Simulation summary

## double perovskite Ba2MgMoO6, temp. 600 K
r2SCAN results
phononic part of the thermal conductivity: 3.5 W/(m·K)
lattice contribution to thermal conductivity in the isotopically pure limit: 3.6 W/(m·K)
κ_lat (grain size 100 nm): 2.8 W/(m·K)
phonon thermal diffusivity: 1.2 mm²/s
heat capacity at constant volume (Cv): 2.93 MJ/(m³ K)
Cv-weighted anharmonic phonon linewidth as % of frequency: 4.2

## BaPdO3 (P63cm), temp. 600 K
r2SCAN results
phononic part of the thermal conductivity: 5.3 W/(m·K)
lattice contribution to thermal conductivity in the isotopically pure limit: 5.7 W/(m·K)
κ_lat (grain size 100 nm): 4.7 W/(m·K)
phonon thermal diffusivity: 2.0 mm²/s
heat capacity at constant volume (Cv): 2.58 MJ/(m³ K)
Cv-weighted anharmonic phonon linewidth as % of frequency: 3.1

## Tb2CuGe4O12 (P-1), at 300 K
r2SCAN results
κL along a: 3.8 W/(m·K)
b-direction phonon thermal conductivity kph: 4.1 W/(m·K)
lattice thermal conductivity along the c axis: 3.8 W/(m·K)

## Al(IO3)3 (P63), at 300 K
r2SCAN results
phononic part of the thermal conductivity: 2.2 W/(m·K)
lattice contribution to thermal conductivity in the isotopically pure limit: 2.2 W/(m·K)
κ_lat (grain size 100 nm): 1.6 W/(m·K)
phonon thermal diffusivity: 1.0 mm²/s
heat capacity at constant volume (Cv): 2.17 MJ/(m³ K)
Cv-weighted anharmonic phonon linewidth as % of frequency: 1.8

## CdBeTe2 (Pmc21), temp. 300 K
r2SCAN+rVV10 results
κL along a: 8.4 W/(m·K)
b-direction phonon thermal conductivity kph: 6.2 W/(m·K)
lattice thermal conductivity along the c axis: 6.3 W/(m·K)

## W3MoSe2S6 (P3m1), temp. 600 K
r2SCAN+rVV10 results
κL along a: 61 W/(m·K)
b-direction phonon thermal conductivity kph: 61 W/(m·K)
lattice thermal conductivity along the c axis: 0.43 W/(m·K)

## Ca3AlAs3 (Pnma), temp. 600 K
r2SCAN results
κL along a: 1.0 W/(m·K)
b-direction phonon thermal conductivity kph: 1.9 W/(m·K)
lattice thermal conductivity along the c axis: 0.87 W/(m·K)

## LiZnN (F-43m), temp. 600 K
r2SCAN results
phononic part of the thermal conductivity: 6.5 W/(m·K)
lattice contribution to thermal conductivity in the isotopically pure limit: 6.9 W/(m·K)
κ_lat (grain size 100 nm): 5.6 W/(m·K)
phonon thermal diffusivity: 1.6 mm²/s
heat capacity at constant volume (Cv): 4.01 MJ/(m³ K)
Cv-weighted anharmonic phonon linewidth as % of frequency: 5.6

## ZnSiP (Cm), temp. 300 K
r2SCAN+rVV10 results
phononic part of the thermal conductivity: 12 W/(m·K)
lattice contribution to thermal conductivity in the isotopically pure limit: 13 W/(m·K)
κ_lat (grain size 100 nm): 8.8 W/(m·K)
phonon thermal diffusivity: 6.4 mm²/s
heat capacity at constant volume (Cv): 1.90 MJ/(m³ K)
Cv-weighted anharmonic phonon linewidth as % of frequency: 1.2

## BaNi2S4 (P21/m), at 600 K
r2SCAN results
phononic part of the thermal conductivity: 2.5 W/(m·K)
lattice contribution to thermal conductivity in the isotopically pure limit: 2.5 W/(m·K)
κ_lat (grain size 100 nm): 1.9 W/(m·K)
phonon thermal diffusivity: 1.2 mm²/s
heat capacity at constant volume (Cv): 1.97 MJ/(m³ K)
Cv-weighted anharmonic phonon linewidth as % of frequency: 2.6

## Cu2FeSiS4 (I-42m), temp. 300 K
r2SCAN results
κL along a: 7.7 W/(m·K)
b-direction phonon thermal conductivity kph: 7.7 W/(m·K)
lattice thermal conductivity along the c axis: 7.1 W/(m·K)

## orthorhombic perovskite DyCoO3, temp. 600 K
r2SCAN+U results
κL along a: 4.9 W/(m·K)
b-direction phonon thermal conductivity kph: 4.8 W/(m·K)
lattice thermal conductivity along the c axis: 4.7 W/(m·K)

## Mg2AlTaN4 (Pmn21), temp. 300 K
r2SCAN results
κL along a: 53 W/(m·K)
b-direction phonon thermal conductivity kph: 42 W/(m·K)
lattice thermal conductivity along the c axis: 49 W/(m·K)

## K4HgAs2 (R-3m), temp. 300 K
r2SCAN+rVV10 results
κL along a: 1.1 W/(m·K)
b-direction phonon thermal conductivity kph: 1.1 W/(m·K)
lattice thermal conductivity along the c axis: 1.2 W/(m·K)

## Sr2AgSbO6 (P21/c), temp. 300 K
r2SCAN results
κL along a: 5.2 W/(m·K)
b-direction phonon thermal conductivity kph: 4.4 W/(m·K)
lattice thermal conductivity along the c axis: 4.0 W/(m·K)

## orthorhombic SrH2, temp. 300 K
r2SCAN results
phononic part of the thermal conductivity: 8.8 W/(m·K)
lattice contribution to thermal conductivity in the isotopically pure limit: 8.9 W/(m·K)
κ_lat (grain size 100 nm): 6.2 W/(m·K)
phonon thermal diffusivity: 5.6 mm²/s
heat capacity at constant volume (Cv): 1.55 MJ/(m³ K)
Cv-weighted anharmonic phonon linewidth as % of frequency: 2.9

## Sr3CoScO6 (R-3c), temp. 300 K
r2SCAN+U results
phononic part of the thermal conductivity: 9.1 W/(m·K)
lattice contribution to thermal conductivity in the isotopically pure limit: 9.1 W/(m·K)
κ_lat (grain size 100 nm): 6.5 W/(m·K)
phonon thermal diffusivity: 3.6 mm²/s
heat capacity at constant volume (Cv): 2.55 MJ/(m³ K)
Cv-weighted anharmonic phonon linewidth as % of frequency: 1.3

## FeV2Se4 (Cm), temp. 600 K
r2SCAN results
κL along a: 1.3 W/(m·K)
b-direction phonon thermal conductivity kph: 1.8 W/(m·K)
lattice thermal conductivity along the c axis: 1.2 W/(m·K)

## BaSrSiO4 (P212121), at 300 K
r2SCAN results
phononic part of the thermal conductivity: 1.6 W/(m·K)
lattice contribution to thermal conductivity in the isotopically pure limit: 1.6 W/(m·K)
κ_lat (grain size 100 nm): 1.4 W/(m·K)
phonon thermal diffusivity: 0.76 mm²/s
heat capacity at constant volume (Cv): 2.12 MJ/(m³ K)
Cv-weighted anharmonic phonon linewidth as % of frequency: 2.9

## Ca2Ga2O5 (Ima2), temp. 300 K
r2SCAN results
κL along a: 3.8 W/(m·K)
b-direction phonon thermal conductivity kph: 3.7 W/(m·K)
lattice thermal conductivity along the c axis: 3.8 W/(m·K)

## Ca2ScNbO6 (P21/c), temp. 300 K
r2SCAN results
κL along a: 5.0 W/(m·K)
b-direction phonon thermal conductivity kph: 4.7 W/(m·K)
lattice thermal conductivity along the c axis: 5.2 W/(m·K)

## Na2TiCl4 (Pbam), temp. 300 K
r2SCAN+U results
phononic part of the thermal conductivity: 1.2 W/(m·K)
lattice contribution to thermal conductivity in the isotopically pure limit: 1.2 W/(m·K)
κ_lat (grain size 100 nm): 1.1 W/(m·K)
phonon thermal diffusivity: 0.72 mm²/s
heat capacity at constant volume (Cv): 1.72 MJ/(m³ K)
Cv-weighted anharmonic phonon linewidth as % of frequency: 5.8

## IrPS (P213), temp. 600 K
r2SCAN results
phononic part of the thermal conductivity: 23 W/(m·K)
lattice contribution to thermal conductivity in the isotopically pure limit: 23 W/(m·K)
κ_lat (grain size 100 nm): 12 W/(m·K)
phonon thermal diffusivity: 8.8 mm²/s
heat capacity at constant volume (Cv): 2.59 MJ/(m³ K)
Cv-weighted anharmonic phonon linewidth as % of frequency: 0.45

## ZnSc2O4 (Fd-3m), at 600 K
r2SCAN results
phononic part of the thermal conductivity: 7.0 W/(m·K)
lattice contribution to thermal conductivity in the isotopically pure limit: 7.0 W/(m·K)
κ_lat (grain size 100 nm): 4.8 W/(m·K)
phonon thermal diffusivity: 2.1 mm²/s
heat capacity at constant volume (Cv): 3.26 MJ/(m³ K)
Cv-weighted anharmonic phonon linewidth as % of frequency: 4.1

## ordered GeSe0.25S0.75 (P-1), temp. 300 K
r2SCAN+rVV10 results
κL along a: 5.1 W/(m·K)
b-direction phonon thermal conductivity kph: 5.0 W/(m·K)
lattice thermal conductivity along the c axis: 2.0 W/(m·K)

## MnSO4 (Pmn21), at 600 K
r2SCAN+U results
phononic part of the thermal conductivity: 1.6 W/(m·K)
lattice contribution to thermal conductivity in the isotopically pure limit: 1.6 W/(m·K)
κ_lat (grain size 100 nm): 1.5 W/(m·K)
phonon thermal diffusivity: 0.53 mm²/s
heat capacity at constant volume (Cv): 3.08 MJ/(m³ K)
Cv-weighted anharmonic phonon linewidth as % of frequency: 6.4

## Nb5Ge3 (I4/mcm), temp. 600 K
r2SCAN results
remark: metallic, and in good metals electrons carry most of the heat; by r2SCAN, their part is 21 W/(m K) at 300 K; the lattice part leaves out scattering by electrons, so may be too high
phononic part of the thermal conductivity: 6.1 W/(m·K)
lattice contribution to thermal conductivity in the isotopically pure limit: 6.2 W/(m·K)
κ_lat (grain size 100 nm): 4.6 W/(m·K)
phonon thermal diffusivity: 2.5 mm²/s
heat capacity at constant volume (Cv): 2.42 MJ/(m³ K)
Cv-weighted anharmonic phonon linewidth as % of frequency: 0.72

## Ca6GaN5 (P63/mcm), temp. 600 K
r2SCAN results
phononic part of the thermal conductivity: 2.0 W/(m·K)
lattice contribution to thermal conductivity in the isotopically pure limit: 2.0 W/(m·K)
κ_lat (grain size 100 nm): 1.9 W/(m·K)
phonon thermal diffusivity: 0.87 mm²/s
heat capacity at constant volume (Cv): 2.28 MJ/(m³ K)
Cv-weighted anharmonic phonon linewidth as % of frequency: 7.8

## Ni2HfSnO6 (R3), temp. 600 K
r2SCAN+U results
κL along a: 6.0 W/(m·K)
b-direction phonon thermal conductivity kph: 6.0 W/(m·K)
lattice thermal conductivity along the c axis: 6.7 W/(m·K)

## Cs2AgVS4 (Fddd), temp. 300 K
r2SCAN+rVV10 results
κL along a: 0.65 W/(m·K)
b-direction phonon thermal conductivity kph: 0.33 W/(m·K)
lattice thermal conductivity along the c axis: 0.32 W/(m·K)

## MgNiMn3O8 (R-3m), temp. 600 K
r2SCAN+U results
κL along a: 10 W/(m·K)
b-direction phonon thermal conductivity kph: 10 W/(m·K)
lattice thermal conductivity along the c axis: 4.5 W/(m·K)

## BeP2N4 (R-3), at 300 K
r2SCAN results
κL along a: 79 W/(m·K)
b-direction phonon thermal conductivity kph: 79 W/(m·K)
lattice thermal conductivity along the c axis: 120 W/(m·K)